Pu (plutonium) (P21/m) was studied in DFT-r2SCAN, where its E_above_hull equals 0.0 meV/atom, its cohesive energy of the solid equals 3.28 eV per atom, its D(EF) equals 1.92 per eV per atom, its γ_bare equals 4.52 mJ/(mol K²), its volumetric mass density equals 16.65 g cm⁻³ and its spin-orbit-corrected formation energy per atom equals -0.033 eV per atom. As measured, Pu (α, monoclinic, P21/m) has a density of 19.82 g/cm³ (phase stable below 119 C). As measured, Pu (δ (fcc), Fm-3m) has a Sommerfeld coefficient of 53 mJ/(mol K²) (extrapolated to pure δ-Pu from Al-stabilized δ-Pu, low-temperature specific heat). In2Ga9Sn (P4/mmm) was studied in DFT-r2SCAN, where its E_above_hull equals 160 meV/atom, its cohesive energy of the solid equals 2.64 eV per atom, its D(EF) equals 0.39 per eV per atom, its γ_bare equals 11.2 mJ/(mol K²), its volumetric mass density equals 6.66 g cm⁻³ and its spin-orbit-corrected formation energy per atom equals 0.161 eV per atom. Within DFT-r2SCAN, Y2Rh4ZnGe3 (P-4m2) is found to have an E_above_hull of 35 meV/atom, a cohesive energy of the solid of 5.19 eV per atom, a D(EF) of 0.64 per eV per atom, a γ_bare of 15.1 mJ/(mol K²) and a volumetric mass density of 8.31 g cm⁻³. Within DFT-r2SCAN, FeTaY (P4/nmm) is found to have an E_above_hull of 179 meV/atom, a cohesive energy of the solid of 5.46 eV per atom, a D(EF) of 0.77 per eV per atom, a γ_bare of 5.43 mJ/(mol K²), a volumetric mass density of 8.93 g cm⁻³ and a spin-orbit-corrected formation energy per atom of 0.113 eV per atom. Co2B (Fddd) was studied in DFT-r2SCAN, where its E_above_hull equals 8 meV/atom, its cohesive energy of the solid equals 5.40 eV per atom, its D(EF) equals 0.59 per eV per atom, its γ_bare equals 4.20 mJ/(mol K²) and its volumetric mass density equals 8.28 g cm⁻³. When Co2B (I4/mcm) is measured, the Sommerfeld coefficient is 13.401 mJ/(mol K²) and the density is 8100 kg/m³. In2Ag (Cmmm) was studied in DFT-r2SCAN, where its E_above_hull equals 34 meV/atom, its cohesive energy of the solid equals 2.59 eV per atom, its D(EF) equals 0.35 per eV per atom, its γ_bare equals 2.49 mJ/(mol K²) and its volumetric mass density equals 8.31 g cm⁻³. UMn2Rb2Se6 (C2/m) was studied in r2SCAN+rVV10, where its E_above_hull equals 42 meV/atom, its cohesive energy of the solid equals 4.01 eV per atom, its D(EF) equals 0.21 per eV per atom, its γ_bare equals 5.5 mJ/(mol K²), its volumetric mass density equals 5.19 g cm⁻³ and its spin-orbit-corrected formation energy per atom equals -1.196 eV per atom. Ni4TaHf (Imma) was studied in DFT-r2SCAN, where its E_above_hull equals 65 meV/atom, its cohesive energy of the solid equals 5.85 eV per atom, its D(EF) equals 0.41 per eV per atom, its γ_bare equals 5.82 mJ/(mol K²), its volumetric mass density equals 12.28 g cm⁻³ and its spin-orbit-corrected formation energy per atom equals -0.374 eV per atom. Ca8NiAu2 (C2/m) was studied in DFT-r2SCAN, where its E_above_hull equals 75 meV/atom, its cohesive energy of the solid equals 2.87 eV per atom, its D(EF) equals 0.74 per eV per atom, its γ_bare equals 19.2 mJ/(mol K²), its volumetric mass density equals 3.61 g cm⁻³ and its spin-orbit-corrected formation energy per atom equals -0.319 eV per atom. Within DFT-r2SCAN, AgCu4Sb (F-43m) is found to have an E_above_hull of 74 meV/atom, a cohesive energy of the solid of 3.42 eV per atom, a D(EF) of 0.13 per eV per atom, a γ_bare of 1.86 mJ/(mol K²), a volumetric mass density of 9.32 g cm⁻³ and a spin-orbit-corrected formation energy per atom of 0.077 eV per atom. Zn3Pt12Nb (P4/mmm) was studied in DFT-r2SCAN, where its E_above_hull equals 2 meV/atom, its cohesive energy of the solid equals 5.42 eV per atom, its D(EF) equals 0.70 per eV per atom, its γ_bare equals 26.4 mJ/(mol K²), its volumetric mass density equals 18.21 g cm⁻³ and its spin-orbit-corrected formation energy per atom equals -0.460 eV per atom. Within DFT-r2SCAN, Zr4O (Pm-3m) is found to have an E_above_hull of 35 meV/atom, a cohesive energy of the solid of 6.30 eV per atom, a D(EF) of 0.66 per eV per atom, a γ_bare of 7.80 mJ/(mol K²) and a volumetric mass density of 6.72 g cm⁻³. Ir5PdS8 (F-43m) was studied in DFT-r2SCAN, where its E_above_hull equals 92 meV/atom, its cohesive energy of the solid equals 4.92 eV per atom, its D(EF) equals 0.47 per eV per atom, its γ_bare equals 15.4 mJ/(mol K²), its volumetric mass density equals 9.12 g cm⁻³ and its spin-orbit-corrected formation energy per atom equals -0.396 eV per atom. Within DFT-r2SCAN, Co5Fe2 (C2/m) is found to have an E_above_hull of 11 meV/atom, a cohesive energy of the solid of 4.82 eV per atom, a D(EF) of 0.70 per eV per atom, a γ_bare of 11.62 mJ/(mol K²) and a volumetric mass density of 8.59 g cm⁻³. Within DFT-r2SCAN, ZnMg (Pmma) is found to have an E_above_hull of 46 meV/atom, a cohesive energy of the solid of 1.67 eV per atom, a D(EF) of 0.27 per eV per atom, a γ_bare of 1.26 mJ/(mol K²) and a volumetric mass density of 4.31 g cm⁻³. Within DFT-r2SCAN, Ga2Cu2PdNiHf2 (P-4m2) is found to have an E_above_hull of 69 meV/atom, a cohesive energy of the solid of 4.84 eV per atom, a D(EF) of 0.33 per eV per atom, a γ_bare of 6.24 mJ/(mol K²), a volumetric mass density of 11.12 g cm⁻³ and a spin-orbit-corrected formation energy per atom of -0.474 eV per atom. Within DFT-r2SCAN, Mo3W (Cmmm) is found to have an E_above_hull of 6 meV/atom, a cohesive energy of the solid of 6.21 eV per atom, a D(EF) of 0.51 per eV per atom, a γ_bare of 4.80 mJ/(mol K²), a volumetric mass density of 12.46 g cm⁻³ and a spin-orbit-corrected formation energy per atom of 0.006 eV per atom. HfZrAs2 (P63mc) was studied in DFT-r2SCAN, where its E_above_hull equals 0.0 meV/atom, its cohesive energy of the solid equals 5.69 eV per atom, its D(EF) equals 0.32 per eV per atom, its γ_bare equals 2.96 mJ/(mol K²), its volumetric mass density equals 8.65 g cm⁻³ and its spin-orbit-corrected formation energy per atom equals -1.246 eV per atom. InAgPdNi (F-43m) was studied in DFT-r2SCAN, where its E_above_hull equals 128 meV/atom, its cohesive energy of the solid equals 3.66 eV per atom, its D(EF) equals 0.48 per eV per atom, its γ_bare equals 4.56 mJ/(mol K²) and its volumetric mass density equals 10.35 g cm⁻³. Within DFT-r2SCAN, TaNiIr (C2/m) is found to have an E_above_hull of 41 meV/atom, a cohesive energy of the solid of 7.08 eV per atom, a D(EF) of 0.54 per eV per atom, a γ_bare of 3.81 mJ/(mol K²), a volumetric mass density of 16.73 g cm⁻³ and a spin-orbit-corrected formation energy per atom of -0.517 eV per atom. Within DFT-r2SCAN, NiCo6Y12 (Im-3) is found to have an E_above_hull of 94 meV/atom, a cohesive energy of the solid of 4.36 eV per atom, a D(EF) of 0.81 per eV per atom, a γ_bare of 36.1 mJ/(mol K²) and a volumetric mass density of 5.50 g cm⁻³. InZnHf2 (I4/mmm) was studied in DFT-r2SCAN, where its E_above_hull equals 62 meV/atom, its cohesive energy of the solid equals 4.35 eV per atom, its D(EF) equals 0.69 per eV per atom, its γ_bare equals 6.52 mJ/(mol K²), its volumetric mass density equals 11.39 g cm⁻³ and its spin-orbit-corrected formation energy per atom equals -0.204 eV per atom. Sn3Ba2Ge2 (C2/m) was studied in DFT-r2SCAN, where its E_above_hull equals 82 meV/atom, its cohesive energy of the solid equals 3.59 eV per atom, its D(EF) equals 0.30 per eV per atom, its γ_bare equals 4.97 mJ/(mol K²), its volumetric mass density equals 5.83 g cm⁻³ and its spin-orbit-corrected formation energy per atom equals -0.501 eV per atom. Within DFT-r2SCAN, AlTi4C2S (P-6m2) is found to have an E_above_hull of 8 meV/atom, a cohesive energy of the solid of 6.16 eV per atom, a D(EF) of 0.25 per eV per atom, a γ_bare of 4.64 mJ/(mol K²) and a volumetric mass density of 4.32 g cm⁻³.